DFT results

At the DFT (PBEsol) level, LiGaMn$_2$O$_6$ (R3, #146) (ISPIN = 1) shows a ΔE vs. FM start of 872.9 meV per Mn atom.

According to DFT (r2SCAN), Ca$_3$AsSe (P3m1, #156) (spin-orbit: if heavy) has a ρ$_{ph}$(300 K) along the best-conducting direction (r2SCAN, SOC-corrected where applicable) of 106.10 μΩ-cm, a r2SCAN electrical resistivity anisotropy ratio (max/min, including any SOC correction) of 15.14, an electrical resistivity due to phonon scattering at 77 K in the Ziman approximation, using r2SCAN with any correction for spin-orbit interaction of 32.15 μΩ-cm, a temperature coefficient of the phonon-limited resistivity at 300 K (r2SCAN, with any spin-orbit correction) of 0.345 % per K, a Drude momentum relaxation time of electrons at 300 K in r2SCAN, with any spin-orbit coupling correction included of 11.9 fs and an unscreened plasma frequency (r2SCAN, spin-orbit corrected where applicable) of 1.63 eV.

According to DFT (r2SCAN), Sc at the Si position adjacent to As at the Si position in 4H-SiC (P6$_3$mc, #186) has an E$_{bind}$ (($\mathrm{As_{Si}}$–$\mathrm{Sc_{Si}}$)$^{•}$ formed from $\mathrm{As_{Si}}^{•}$ + $\mathrm{Sc_{Si}}^{×}$, energy released on pairing) of 0.11 eV and an E$_{bind}$ (($\mathrm{As_{Si}}$–$\mathrm{Sc_{Si}}$)$^{×}$ formed from $\mathrm{As_{Si}}^{•}$ + $\mathrm{Sc_{Si}}$′, energy released on pairing) of 0.38 eV.

At the hybrid DFT (HSE06) level, an O vacancy defect adjacent to Hf at the Si position in low quartz (SiO$_2$) shows an E$_{bind}$ (Fermi energy at mid-gap, energy released on pairing) of 0.06 eV, an E$_{bind}$ (Fermi energy at the conduction band edge, energy released on pairing) of 0.74 eV and an E$_{bind}$ (neutral defects, energy released on pairing) of 0.06 eV.

At the PBE0@PBE level, Zn$_3$S$_2$Se (P3m1, #156) (+1.5% isotropic strain within the (0001) plane) shows a calculated E$_{gap}$ of 3.39 eV.

According to hybrid DFT (HSE06), C10H12N2O3S (P-1) has a calculated E$_{gap}$ of 2.81 eV.

At the r2SCAN+SOC level, electrons as charge carriers in MgSb$_2$Te$_4$ (R-3m, #166) (remark: The undoped crystal's own electrons and holes change the coefficient by 10 μV/K or more up to 10¹⁸ per cm³ at 600 K and up to 10¹⁹ at 900 K, and the second set's often at heavier doping and lower temperature too. Those values hang on the gap, and on giving electrons and holes the same relaxation time. r2SCAN usually makes a gap too narrow. HSE06 gives these bands a gap of 0.48 eV) shows a highest power factor normalised by the relaxation time at 300 K of 24 ×10¹⁰ W/(m K² s) and a highest power factor normalised by the relaxation time at 600 K of 62 ×10¹⁰ W/(m K² s).

According to r2SCAN+U, Mg$_2$Fe$_3$O$_8$ (C2/m, #12) has a Fe–O nearest-neighbor distance of 1.84 Å and a Mg–O nearest-neighbor distance of 2.06 Å.

According to DFT (r2SCAN), BeO (Pm-3n, #223) has an electron effective mass for density of states calculations of 0.54 mₑ, a conduction band effective density of states N$_c$ at 300 K of 9.9e+18 per cm³, an energy separation to the next conduction band of 2.31 eV, an effective hole mass of 1.1 mₑ, a valence-band density-of-states effective mass of 7.3 mₑ and an effective valence band density of states (300 K) of 5e+20 per cm³.

At the DFT (r2SCAN) level, Hf3FeC (Cmcm) shows an average volume per atom of 16.4 Å³ per atom.

According to r2SCAN+rVV10, CH$_7$N$_9$ (P2$_1$/c, #14) has an E above hull of 202 meV/atom, a cohesion energy of 3.98 eV/atom and a mass density of 1.56 g/cm^3.

According to r2SCAN+rVV10, La$_4$SnBi$_2$ (I-42d, #122) has a N(E$_F$) with SOC of 0.74 per eV per atom.